Crystal; Space group; Method; Result
post-perovskite CaIrO3; -; PET-OMat-S (machine-learned potential); "cell volume V 232.7 Å³; number of atoms in the cell 20"
Ta7Mo; R-3m; r²SCAN; "cell volume V (hexagonal axes) 424.6 Å³; number of formula units Z 3"
orthorhombic Li3NbS2Se2; Cmm2; r²SCAN; cell volume V (Z = 2) 463.6 Å³
Li4V3Mo5N12; P321; r²SCAN; cell volume V (24 atoms) 218.9 Å³
orthorhombic Ag2BaSbTe4; I222; r2SCAN+rVV10; "cell volume V 536.6 Å³; number of formula units Z 2"
tetragonal FeRuScTa; P4mm; SevenNet-l3i5 (machine-learned potential); "cell volume V 62.00 Å³; number of formula units Z 1"
tetragonal B2C2Y; P4/mbm; PET-OMat-S (machine-learned potential); "cell volume V 102.3 Å³; number of atoms in the cell 10; volume per atom 10.23 Å³"
triclinic Au2Br5I3Tl2; P1; r2SCAN+rVV10; "cell volume V 416.7 Å³; number of formula units Z 1"
monoclinic Ga4HgS8Zn; C2; PBE; cell volume V (28 atoms) 624.5 Å³
rhombohedral C2Cr3; R-3c; LDA; cell volume V (hexagonal axes, Z = 6) 268.5 Å³
triclinic Co2MnO6Pa; P1; r2SCAN+U; "cell volume V 117.9 Å³; number of formula units Z 1"
monoclinic LiMgRhSr2; P2_1/m; r²SCAN; "cell volume V (Z = 2) 306.0 Å³; volume per atom 30.60 Å³"
Pm2O3; P-3m1; GAM; "cell volume V (5 atoms) 78.08 Å³; volume per atom 15.62 Å³"
tetragonal GeMgRb2Te4; I-42m; r2SCAN+rVV10; "cell volume V 553.9 Å³; number of formula units Z 2"
rhombohedral Ba3Gd2O9Y2; R3; r²SCAN; cell volume V (hexagonal axes, Z = 3) 831.8 Å³
triclinic C12H14N4O8P2; P-1; r2SCAN+rVV10; "cell volume V (80 atoms) 800.0 Å³; volume per atom 10.00 Å³"